DFT-r2SCAN gives Zn2MgSr4 (R-3m, #166) a L* (CIELAB colour) of 76, a CIELAB red-green coordinate a* of 2, a CIELAB b* of -2 and a chroma in the CIE L*a*b* colour space of 2.
DFT-r2SCAN predicts that Ga5Cu3Ca2 (Ibam, #72) has a L* (CIELAB colour) of 85, a CIELAB red-green coordinate a* of -6, a CIELAB b* of 12 and a chroma in the CIE L*a*b* colour space of 14.
r2SCAN+rVV10 gives Sr7Sb3N2 (I4/mmm, #139) a L* (CIELAB colour) of 56, a CIELAB red-green coordinate a* of -2, a CIELAB b* of -8 and a chroma in the CIE L*a*b* colour space of 9.
DFT-r2SCAN predicts that Al3Ag4Sr2 (Fmmm, #69) has a L* (CIELAB colour) of 83, a CIELAB red-green coordinate a* of -1, a CIELAB b* of 1 and a chroma in the CIE L*a*b* colour space of 2.
DFT-r2SCAN gives CrTaB4 (P6/mmm, #191) a L* (CIELAB colour) of 80, a CIELAB red-green coordinate a* of 4, a CIELAB b* of 7 and a chroma in the CIE L*a*b* colour space of 9.
DFT-r2SCAN predicts that Ga3Cu4Y2Ge (P-4m2, #115) has a L* (CIELAB colour) of 78, a CIELAB red-green coordinate a* of 2, a CIELAB b* of 7 and a chroma in the CIE L*a*b* colour space of 8.
DFT-r2SCAN gives Ta3Li2N5 (C2/m, #12) a L* (CIELAB colour) of 62, a CIELAB red-green coordinate a* of 8, a CIELAB b* of 10 and a chroma in the CIE L*a*b* colour space of 13.
DFT-r2SCAN predicts that Mo5W (C2/m, #12) has a L* (CIELAB colour) of 81, a CIELAB red-green coordinate a* of 1, a CIELAB b* of -1 and a chroma in the CIE L*a*b* colour space of 2.